Crystal	Theory	Remark	Inverse interface capacitance with relaxed ions [m²/F]	Added equivalent oxide thickness with relaxed ions [Å]
ZrO2(110) (Fm-3m) (distorted by relaxation)/IrO2(100) (P4_2/mnm) junction	r²SCAN+rVV10	it rests on a soft mode; an idealized interface; this method failed its lab check	1.1	0.4